Calculated properties

Rh$_2$TeO$_6$ (P4$_2$/mnm) | r2SCAN | formation energy relative to the convex hull: 4 meV/atom | cohesive energy per atom: 4.34 eV atom⁻¹ | density: 7.27 g/cm³ | formation energy with SOC: -0.982 eV atom⁻¹
C16H11BrO (Pc) | r2SCAN+rVV10 | formation energy relative to the convex hull: 199 meV/atom | cohesive energy per atom: 5.32 eV atom⁻¹ | density: 1.68 g/cm³
LiCaYBr$_6$ (P$\bar{3}$1c) | r2SCAN+rVV10 | formation energy relative to the convex hull: 9 meV/atom | cohesive energy per atom: 3.99 eV atom⁻¹ | density: 3.85 g/cm³
Rb2NaAlAs2 (Ibam) | r2SCAN+rVV10 | formation energy relative to the convex hull: 0.0 meV/atom | cohesive energy per atom: 2.83 eV atom⁻¹ | density: 3.61 g/cm³
Sr3Y2UP6 (C2/m) | r2SCAN+rVV10 | formation energy relative to the convex hull: 26 meV/atom | cohesive energy per atom: 4.95 eV atom⁻¹ | density: 4.74 g/cm³ | formation energy with SOC: -1.486 eV atom⁻¹
WMo$_2$Te$_4$Se$_2$ (P3m1) | r2SCAN+rVV10 | formation energy relative to the convex hull: 42 meV/atom | cohesive energy per atom: 4.35 eV atom⁻¹ | density: 7.83 g/cm³ | formation energy with SOC: -0.353 eV atom⁻¹
MgIn$_2$HfO$_6$ (R3) | r2SCAN | formation energy relative to the convex hull: 59 meV/atom | cohesive energy per atom: 5.59 eV atom⁻¹ | density: 7.26 g/cm³ | formation energy with SOC: -2.599 eV atom⁻¹
Zn$_2$(TeO$_3$)F$_2$ (Pnma) | r2SCAN | formation energy relative to the convex hull: 0.0 meV/atom | cohesive energy per atom: 3.76 eV atom⁻¹ | density: 5.76 g/cm³ | formation energy with SOC: -1.816 eV atom⁻¹